Simulation summary

## BiFeIn2O6 in R3, No. 146, at T = 600 K
r2SCAN+U results
cubic anharmonic force as a percentage of the harmonic force at classical thermal displacements: 23
4ph percentage of the scattering rate of heat-carrying modes: 12
percent of lattice heat conduction due to interband phonon tunneling: 30

## Au2Si in Pna2_1, No. 33
r2SCAN results
5d-projected electron count per Au site in the occupied bands: 9.6
normalized first moment of the occupied Au 5d projected density of states about EF: -5.08 eV
3p-projected electron count per Si site in the occupied bands: 3.0
normalized first moment of the occupied Si 3p projected density of states about EF: -4.13 eV

## LaMg2H7 in P41212, at 300 K
r2SCAN results
lattice thermal conductivity (kL): 6.0 W m⁻¹ K⁻¹
lattice thermal conductivity κ_pure of isotopically pure material: 6.1 W m⁻¹ K⁻¹
κL at 100 nm grain size: 3.9 W m⁻¹ K⁻¹
thermal diffusivity α (lattice only): 3.1 mm²/s
constant-volume heat capacity: 1.97 MJ/(m³ K)
heat-capacity-weighted phonon–phonon linewidth in per cent of frequency: 2.8

## MgGa2Al6 in C2/m, No. 12
r2SCAN results
wavelength at the reflectance minimum: 720 nm
reflectivity at the dip: 85 %

## Ni2MnGa in I4/mmm
LDA results
magnetization M: 0.9 μB per atom
experimental value: Ni2MnGa (phase not stated): saturation moment per atom = 1.04 μB (ground-state moment)

## BaSbO2Cl in Cmcm, No. 63, vacancy on the antimony sublattice (VSb)
HSE06 results
(-2/-3) charge transition level above the VBM: 1.97 eV
(-2/-3) charge transition level below the CBM: 2.01 eV

## Sn2Ta2O7 in Fd-3m
vdW-DF3-opt2 results
calculated band-gap energy: 1.5 eV

## LiBaHgGaPo4 in I-4, No. 82
HSE06+D3 results
formation energy per atom: -0.7 eV/atom

## LaAsTe in Pnma, No. 62
r2SCAN + spin-orbit coupling results
remark: The undoped crystal's own electrons and holes change the coefficient by 10 μV/K or more up to 10¹⁸ per cm³ at 300 K, up to 10¹⁹ at 600 K and up to 10²⁰ at 900 K, and the second set's often at heavier doping and lower temperature too. Those values hang on the gap, and on giving electrons and holes the same relaxation time. r2SCAN usually makes a gap too narrow. HSE06 gives these bands a gap of 0.39 eV
thermopower S (undoped, T = 300 K): -59 μV/K
thermopower S (undoped, T = 600 K): -18 μV/K
thermopower S (undoped, T = 900 K): -5 μV/K

## In2Al2P3Sb in Cm, No. 8, constrained to the Ga2Al2P3Sb lattice
HSE06 results
calculated band-gap energy: 0.9 eV

## HP2-silicon disulfide, vacancy on the sulfur sublattice (VS), at (0.41, 0.14, 0.58) on a 4e lattice site
r2SCAN with HSE06 band edges results
ZPL for capture of a valence-band hole (initial charge state -1): 3.41 eV
reorganization energy for hole capture by the q = -1 defect: 0.78 eV
avg. phonon energy (h⁺ capture at q = -1): 36 meV
lower bound on the HR factor for hole capture at charge -1: 21.6
classical nonradiative hole-trapping barrier (defect charge -1 before capture): 2.22 eV
vertical emission energy for radiative hole capture by the -1 state: 2.63 eV

## Y3Ag3Ga8 in Immm, No. 71
r2SCAN results
interband contribution to ε2 at 0.5 eV: 51
interband contribution to ε2 at 0.75 eV: 41
interband contribution to ε2 at 1 eV: 37
interband contribution to ε2 at 1.25 eV: 37
interband contribution to ε2 at 1.5 eV: 34
interband contribution to ε2 at 2 eV: 32

## TiReSi in P-62m
r2SCAN results
shear modulus G: 143 GPa
tensile modulus: 357 GPa
Poisson ratio (ν): 0.25
D_calc: 10.2 g/cm³
modulus of hydrostatic compression: 236 GPa
universal anisotropy factor AU: 0.08

## Fm-3m K2O(111) on P4/nmm SnO(001)
r2SCAN+rVV10 with HSE06 band edges results
valence band discontinuity ΔEv (positive if higher in K2O): -0.258 eV
conduction band discontinuity ΔEc (positive if higher in K2O): 2.71 eV

## Sr5Sb3 in P63/mcm
r2SCAN+rVV10 results
orbital-resolved DOS at EF for Sr 4d (eV⁻¹ per Sr atom): 0.048
orbital-resolved DOS at EF for Sb 5s (eV⁻¹ per Sb atom): 0.001
orbital-resolved DOS at EF for Sb 5p (eV⁻¹ per Sb atom): 0.009

## Tl2CaBr4 in Pbam
r2SCAN+rVV10 results
formation energy per atom: -1.5 eV/atom

## Eu2Sc2Ge2O in I4/mmm, 151Eu Mössbauer spectrum
r2SCAN results
chemical isomer shift of europium with respect to EuF3: -8.7 mm/s
europium nuclear quadrupole coupling e²Qq: 3.06 mm/s
principal component of the electric field gradient at the europium site: 2.44 ×10²¹ V/m²
EFG asymmetry parameter η at the Eu site: 0.00

## TaSb3S8 in R-3m, No. 166, at T = 300 K
r2SCAN+rVV10 results
50% thermal conductivity accumulation frequency at 100 nm grain size: 48 cm^-1
90% thermal conductivity accumulation frequency at 100 nm grain size: 107 cm^-1

## BaSrAgIn in Amm2, No. 38
r2SCAN results
calculated band-gap energy: 0.0 eV

## Ca2Cu4GaSn3 in P-4m2, No. 115
r2SCAN results
calculated band gap with SOC: 0.00 eV

## MnAu2 in I4/mmm
PET-OMat-S (machine-learned potential) results
volume per atom: 17 Å³ per atom

## InGaSb2(100) [zincblende (110)] covered by Cu3Au(110)
r2SCAN+rVV10 results
smallest cross-interface atomic separation: 2.48 Å
interface dipole: 0.14 eV

## antiperovskite K3OI, temperature: 300
r2SCAN results
highest principal lattice thermal conductivity (LTC) at 300 K from an r2SCAN phonon BTE calculation: 0.86 W m⁻¹ K⁻¹
κL (avg., isotopically pure, 300 K, r2SCAN-BTE): 0.87 W m⁻¹ K⁻¹
Γ_4ph/Γ_total of heat-carrying phonons at 300 K (r2SCAN, BTE): 25.0 %
cutoff MFP giving half of the total lattice thermal conductivity at 300 K by the BTE with the r2SCAN meta-GGA: 3.2 nm
aa component of the lattice thermal conductivity tensor at 300 K (BTE with r2SCAN force constants): 0.86 W m⁻¹ K⁻¹
BTE-calculated b-direction phonon thermal conductivity κph at 300 K in r2SCAN: 0.86 W m⁻¹ K⁻¹

## In4As3P in P-43m, No. 215, In 3d5/2 photoelectron line
HSE06 results
EB referred to the valence-band maximum (VBM): 441.26 eV